DFT results

formula, functional, remark, result
Mg-doped GaSe (10^17.5 cm⁻³) grown at 700 °C with an anion share of 1, r²SCAN, -, log₁₀ of the valence-band hole concentration in cm⁻³ 16.99; acceptor ionization energy 0.142 eV; decimal logarithm of the solubility in atoms per cubic centimetre 16.15; dopant chemical potential relative to saturation 0.383 eV
4H-SiC grown at T = 2200 °C with anion share 1 and doped with Al to 10^20.68 cm^-3, HSE06 defect energies in mass action, -, log₁₀ of the valence-band hole concentration in cm⁻³ 20.24; log10 of the number of compensating elementary charges per cm³ 19.14; decimal logarithm of the solubility in atoms per cubic centimetre 20.30; dopant chemical potential relative to saturation 0.432 eV
"4H-SiC, doped with 10^18.8 cm⁻³ Al, grown at 1950 °C with anion share 0.5 and 10^−1 bar of hydrogen", r²SCAN, "hydrogen from H2 or its compound with the anion, whichever gives it the lower chemical potential", log₁₀ of the valence-band hole concentration in cm⁻³ 18.08; acceptor ionization energy 0.160 eV; log10 of the number of compensating elementary charges per cm³ 13.65; dopant chemical potential relative to saturation -1.26 eV
Zn-doped GaAs (10^18.24 cm⁻³) grown at 900 °C with an anion share of 0.53, r²SCAN, -, log₁₀ of the valence-band hole concentration in cm⁻³ 18.22; log10 of the number of compensating elementary charges per cm³ 12.93; dopant chemical potential relative to saturation -1.20 eV